We ran r²SCAN+rVV10 on U2CSe2 in #62 and found that its magnetic moment per formula unit is 4.0 μB.